First-principles data

With PET-OMat-S (machine-learned potential), we obtain for NpSbS [No. 129] a volume of the unit cell (Z = 2) of 141.2 Å³ and a volume per atom of 23.53 Å³.
With r2SCAN+rVV10, we obtain for Y3AlS6 [No. 36] a volume of the unit cell of 903.6 Å³, a number of formula units Z of 4 and a volume per atom of 22.59 Å³.
With r2SCAN+rVV10, we obtain for Y3RhC4 [Immm] a volume of the unit cell (Z = 2) of 221.4 Å³.
With DFT-r2SCAN, we obtain for Sr2Ta2O7 [No. 36] a volume of the unit cell (Z = 4) of 616.0 Å³ and a volume per atom of 14.00 Å³.
With BEEF-vdW, we obtain for Pb4Se3S [No. 8] a volume of the unit cell (16 atoms) of 650.5 Å³.
With DFT-r2SCAN, we obtain for Li2PaPuSe4 [No. 10] a volume of the unit cell of 192.8 Å³ and a number of atoms in the cell of 8.
With DFT-PBEsol, we obtain for HfPdHg2 [No. 123] a volume of the unit cell (Z = 1) of 75.86 Å³ and a volume per atom of 18.96 Å³.
Calculations on Rb2KInBr4 [No. 10] with DFT-HSE06 yield a volume of the unit cell of 319.0 Å³, a number of atoms in the cell of 8 and a volume per atom of 39.88 Å³.
Calculations on Zr4RuCu [No. 65] with r2SCAN+rVV10 yield a volume of the unit cell of 227.9 Å³, a number of atoms in the cell of 12 and a volume per atom of 18.99 Å³.
With DFT-r2SCAN, we obtain for Ho3Ga2 [No. 140] a volume of the unit cell of 1951 Å³, a number of formula units Z of 16 and a volume per atom of 24.39 Å³.
With r2SCAN+rVV10, we obtain for BaMgSbH [No. 156] a volume of the unit cell of 101.2 Å³ and a number of atoms in the cell of 4.
Calculations on CaDy3Ni6P6O2 [No. 99] with DFT-r2SCAN yield a volume of the unit cell (18 atoms) of 258.7 Å³ and a volume per atom of 14.37 Å³.
With DFT-PBEsol, we obtain for Mg2Hg2SSe3 [No. 156] a volume of the unit cell of 213.4 Å³ and a number of formula units Z of 1.
Calculations on TaAlW5Mo [No. 160] with PET-OMat-S (machine-learned potential) yield a volume of the unit cell (hexagonal axes, Z = 3) of 388.8 Å³.
Calculations on Zr2NS [No. 194] with DFT-r2SCAN yield a volume of the unit cell (8 atoms) of 120.0 Å³.
Calculations on AgBC4P4 [No. 215] with DFT-PBEsol yield a volume of the unit cell (Z = 1) of 267.1 Å³ and a volume per atom of 26.71 Å³.